Crystal & Space group & Case & Theory & Remark & Result \\
\hline
magnesium gold aluminum selenide (Mg2AuAlSe4) & I-42m & - & r2SCAN+rVV10 & - & occupation n_5d per Au atom 9.8; VBM-referenced center of mass of the occupied Au 5d partial DOS -2.45 eV; occupation n_3p per Al atom 1.7; occupation n_4p per Se atom 5.0; VBM-referenced center of mass of the occupied Se 4p partial DOS -2.70 eV \\
Hf-Ni-Pt compound Hf2Ni2Pt & P4/mbm & - & r2SCAN meta-GGA & - & V/N 15 A^3/atom \\
Mg-Rh compound Mg2Rh & Cmcm & neutral N interstitial defect, supercell of 36 atoms, under magnesium-rich conditions & r2SCAN+D3(BJ)-ATM & doubtful: it includes the strain energy of another functional's geometry & E_form 0.1 eV \\
gallium tantalum fluoride (GaTa2F11) & Ibam & - & r2SCAN meta-GGA & - & average Bader volume per Ga atom 22.2 Å^3; average Bader volume per Ta atom 8.8 Å^3; average Bader volume per F atom 15.0 Å^3 \\